Simulation summary

## HfZrVO6 [P3m1]
CHGNet 0.3.0 (machine-learned potential) results
volume of the unit cell: 94.65 Å³
number of formula units Z: 1
volume per atom: 10.52 Å³

## InAl5As5Sb [Cm]
r2SCAN results
conventional cell volume (Z = 2): 594.6 Å³
volume per atom: 24.78 Å³

## K3Sb [P63/mmc]
PET-OMAD-S (machine-learned potential) results
volume of the conventional unit cell (Z = 2): 333.3 Å³

## Bi2Sb2SeTe5 [Cm]
LDA results
cell volume (20 atoms): 625.2 Å³